First-principles data

r²SCAN run on crystalline RuTi electrode on amorphous HfSiO4 (remark: a learned potential made the glass) finished: Φm of the separated electrode = 3.823 eV, W_sep (unrelaxed) = 3.652 J m⁻²
r²SCAN run on largely disordered Tl3Ni on amorphous ZrO2 (remark: a learned potential made the glass) finished: Φm of the separated electrode = 3.554 eV, W_sep (unrelaxed) = 0.398 J m⁻²
r²SCAN run on crystalline Zr3NbN4 electrode on amorphous HfO2 (remark: a learned potential made the glass) finished: Φm of the separated electrode = 2.418 eV, W_sep (unrelaxed) = 1.977 J m⁻²
r²SCAN run on crystalline Be electrode on amorphous Al2O3, with 4.5 O/nm² at the interface (remark: a learned potential made the glass) finished: Φm of the separated electrode = 3.812 eV, W_sep (unrelaxed) = 2.561 J m⁻²
r²SCAN run on largely disordered Zr3Ir electrode on amorphous Al2O3, with 2 O/nm² at the interface (remark: a learned potential made the glass) finished: Φm of the separated electrode = 3.506 eV, W_sep (unrelaxed) = 3.332 J m⁻²